DFT results

| crystal | symmetry | method | result |
|---|---|---|---|
| LaPdPt2Ga2 | Cmmm | DFT-r2SCAN | energy above hull 40 meV/atom; cohesive energy 5.14 eV/atom; states at Fermi level 0.38 per eV per atom; unenhanced Sommerfeld coefficient 5.40 mJ/(mol K²); density 11.72 g/cm³; formation energy with spin-orbit coupling -0.946 eV/atom |
| HgNb3 | Pm-3n | PBEsol+DMFT | electronic heat capacity coefficient γ 19.960 mJ/(mol K²) |
| Cu2TbLiP2 | P-3m1 | DFT-r2SCAN | energy above hull 0.0 meV/atom; states at Fermi level 0.06 per eV per atom; unenhanced Sommerfeld coefficient 0.78 mJ/(mol K²); density 6.55 g/cm³ |
| Sc8NSe3S3 | R-3m | DFT-r2SCAN | energy above hull 95 meV/atom; cohesive energy 5.38 eV/atom; states at Fermi level 0.40 per eV per atom; unenhanced Sommerfeld coefficient 14.2 mJ/(mol K²); density 4.08 g/cm³ |